First-principles data

SrNiF4 (space group Cmc2_1) | PBEsol (remark: not the ground state) | computed band gap: 0.82 eV
C4H12BrN (space group P4/nmm) | HSE06 | computed band gap: 6.13 eV